Calculated properties

DFT (r2SCAN) predicts that Co4 Ge3 In1 Y2 (P-4m2, no. 115) has an average Bader volume of Y of 15.2 Å^3, an average Bader volume of Co of 15.2 Å^3, an average Bader volume of In of 18.9 Å^3 and an average Bader volume of Ge of 18.5 Å^3.

r2SCAN+D3(BJ) predicts that TeS2 (C2) (remark: doubtful: it relaxed to a cell whose proportions differ from the given one's by over 8%) has a lowest ω_opt(Γ) (< 0 if imaginary) of 127.9 1/cm.

DFT (r2SCAN) gives the (30-1) surface of Be2Sn2AsP3 (C2) a surface energy σ of 1.00 J/m^2.

r2SCAN+U predicts that Co1 Np1 O8 Pb2 (Cmmm, no. 65) has a magnetic moment of 0.00 μB per atom.

DFT (r2SCAN) predicts that Ge1 Sc4 Se3 (I4/mmm, no. 139) has a ρ(300 K) for 8 nm × 8 nm wire (r2SCAN, SOC-corrected where applicable) of 34.5 μΩ-cm, a Drude momentum relaxation time of electrons at 300 K in r2SCAN, with any spin-orbit coupling correction included of 11.4 fs, an electrical resistivity due to phonon scattering at 77 K in the Ziman approximation, using r2SCAN with any correction for spin-orbit interaction of 3.08 μΩ-cm, a plasma frequency ω_p (r²SCAN, with any spin-orbit correction) of 4.22 eV, a temperature coefficient of the phonon-limited resistivity at 300 K (r2SCAN, with any spin-orbit correction) of 0.372 % per K and a resistivity anisotropy ρ_max/ρ_min of 1.33.

DFT (r2SCAN) predicts that B4 Pu1 Ru1 (Cmmm, no. 65) has a density of states at the Fermi level of 0.34 per eV per atom.

DFT (r2SCAN) predicts that half-Heusler ErAuSn (absolute temperature 600 K) has a lattice thermal conductivity κ_L of 3.5 W/mK, a lattice contribution to thermal conductivity in the isotopically pure limit of 3.6 W/mK, a lattice contribution to the thermal conductivity with 100 nm grains of 2.4 W/mK, a phononic thermal diffusivity of 2.1 mm²/s, a ρc_v of 1.69 MJ/(m³ K) and a heat-capacity-weighted anharmonic linewidth (% of frequency) of 1.6.

DFT (r2SCAN) predicts that Ag1 Ga1 In2 (Amm2, no. 38) has a σ_abs/V for a small spherical nanoparticle in water at λ = 400–700 nm of 7.7 μm²/μm³ and a σ_abs/V for a small spherical nanoparticle in water at λ = 700–1350 nm of 1.6 μm²/μm³.

RPBE predicts that the (110) surface of Ru5 Sn4 Zn1 (P4/mmm, no. 123) has a DFT (RPBE) adsorption energy for N* of -0.80 eV.

DFT (r2SCAN) gives Ru3 Si7 Y1 (R-3c, no. 167) an interband ε_2 at 3 eV of 17 and an interband ε_2 at 5 eV of 15.

DFT (r2SCAN) gives Ge1 Pr1 Si1 (Imma, no. 74) an unscreened plasma frequency of 5.07 eV, a Fermi-surface rms average of v_F of 7.70 ×10⁵ m/s, a bulk resistivity × electron mean free path of 15.7 ×10⁻¹⁶ Ω m², an ω_p,min of 4.25 eV, an ω_p,max of 5.97 eV and a product of bulk resistivity and mean free path (ρ_0λ) along the optimal axis of 12.3 ×10⁻¹⁶ Ω m².

r2SCAN+rVV10 predicts that AgAlTe2 (I-42d) has a calculated density of 5.35 g cm⁻³, a signed distance to the hull of all other phases (positive above) of -35 meV per atom and an atomization energy per atom of 3.36 eV atom⁻¹.

DFT (r2SCAN) predicts that the (100) surface of Ba2UO2(PO4)2 (C2/m) (ending in O over Ba, from the bulk band edges) has a conduction band minimum below the vacuum level of 4.53 eV.

r2SCAN+rVV10 gives As2 Ba1 F12 (P1, no. 1) an average on-site harmonic force constant for barium of 93 N/m, an average on-site harmonic force constant for arsenic of 840 N/m and an average on-site harmonic force constant for fluorine of 190 N/m.

r2SCAN+U predicts that Mn3 O8 Te1 (P1, no. 1) has a hole mass 20° off the c-axis of 1.2 m₀ and a hole mass along an axis tilted 17° from [11−1] of 2.9 m₀.

DFT (r2SCAN) predicts that Np1 O8 P2 Pb1 (R-3, no. 148) has an unsigned on-site spin magnetic moment (Np, w/ SOC) of 2.52 Bohr magnetons and a total m_s (with SOC) of 2.87 μB per formula unit.